DFT (PBEsol) run on AlBPSb [Pm] finished: cell volume V = 152.2 Å³, number of atoms in the cell = 8
DFT (PBEsol) run on Al5P2As2Sb [R3m] finished: unit cell volume (hexagonal axes, 30 atoms) = 689.9 Å³
PET-OMat-S (machine-learned potential) run on HfSn3O8 [C2/m] finished: unit cell volume = 303.7 Å³, number of atoms in the cell = 24
r2SCAN meta-GGA run on BaTi(PO4)2 [C2/m] finished: unit cell volume (Z = 2) = 333.1 Å³, volume per atom = 13.88 Å³